Simulation summary

PBE0 run on Nowotny chimney-ladder Mn15Si26 (remark: in its own antiferromagnetic order) finished: net magnetic moment = 0.00 μB/formula unit
r²SCAN run on Hf4TlC2Bi3 in Amm2, no. 38 finished: net magnetic moment = 0.00 μB/formula unit
r2SCAN+rVV10 run on ScAsSe2S in P21/m, no. 11 finished: net magnetic moment = 0.00 μB/formula unit
r2SCAN+D4 run on Tm2CdO2Cl4 in P-3m1, no. 164 (remark: 4f moments left out) finished: net magnetic moment = 0.00 μB/formula unit
r2SCAN+rVV10 run on InAlN2 in Pmc21, no. 26 finished: net magnetic moment = 0.00 μB/formula unit
r2SCAN+U run on MgVO3 in Cmcm, no. 63 (remark: the magnetic order is undecided) finished: net magnetic moment = 0.00 μB/formula unit
PBEsol run on Ir2NiO6 in P42/mnm, no. 136 finished: net magnetic moment = 1.38 μB/formula unit
PBEsol run on Ni2Cu in I4/mmm, no. 139 (remark: other calculations of this phase find no net moment) finished: net magnetic moment = 0.93 μB/formula unit